Simulation summary

TiW (Pm-3m)
functional: r2SCAN
cell volume V (Z = 1): 31.70 Å³

Rb3Sc3Te4Se2 (C2/m)
functional: PET-MAD-S 1.6 (machine-learned potential)
cell volume V: 768.2 Å³
number of atoms in the cell: 24
volume per atom: 32.01 Å³

TiTa (Pmmn)
functional: PBEsol
cell volume V (4 atoms): 69.13 Å³
volume per atom: 17.28 Å³

ordered HfZr0.5Ti0.5N (Amm2)
functional: PBEsol
cell volume V: 173.8 Å³
number of atoms in the cell: 12

Hf4Zr3C3N4 (I4mm)
functional: PET-MAD-S 1.6 (machine-learned potential)
cell volume V: 342.2 Å³
number of formula units Z: 2

V2Pd (Fmmm)
functional: PET-MAD-S 1.6 (machine-learned potential)
remark: doubtful: it relaxed to a cell whose proportions differ from the given one's by over 8%
cell volume V: 164.9 Å³
number of formula units Z: 4

BaCaSi (Pnma)
functional: HSE06
cell volume V (Z = 4): 397.4 Å³

KCN (Pmmn)
functional: PET-OMat-S (machine-learned potential)
cell volume V: 141.7 Å³
number of atoms in the cell: 6

ZnC2N2S2 (C2/m)
functional: r2SCAN+rVV10
cell volume V: 235.1 Å³
number of atoms in the cell: 14

ScHf8N11 (Cm)
functional: r2SCAN
cell volume V: 477.6 Å³
number of atoms in the cell: 40
volume per atom: 11.94 Å³

COSe (R3m)
functional: PET-MAD-S 1.6+D3(BJ) (machine-learned potential)
cell volume V (hexagonal axes, Z = 3): 217.2 Å³

WMoSi (Pmmn)
functional: optB88-vdW
cell volume V (6 atoms): 90.69 Å³
volume per atom: 15.12 Å³

Ca2Ni5Zn5 (P-3m1)
functional: r2SCAN
cell volume V: 178.6 Å³
number of formula units Z: 1

InS (Fm-3m)
functional: optB86b-vdW
cell volume V (Z = 4): 179.7 Å³
volume per atom: 22.47 Å³

SrCaNCl (R3m)
functional: PBEsol
cell volume V (hexagonal axes, Z = 3): 245.1 Å³
volume per atom: 20.43 Å³

InNiCu2Sn8 (I4/mmm)
functional: HSE12s
cell volume V: 572.5 Å³
number of formula units Z: 2